First-principles data

| Crystal | Space group | Method | Result |
|---|---|---|---|
| Ti2CrGa5 | P4/mmm | r2SCAN | unit-cell volume (8 atoms) 120.2 Å³ |
| Cu2RuZr | P4/mmm, no. 123 | vdW-DF-cx | unit cell volume 57.01 Å³; number of formula units Z 1; volume per atom 14.25 Å³ |
| half-Heusler NiTiGe | - | LDA | conventional cell volume 169.9 Å³; number of formula units Z 4 |
| ordered BeSe0.5S0.5 | Imma, no. 74 | r2SCAN+D3(BJ) | conventional cell volume 275.5 Å³; number of atoms in the cell 16 |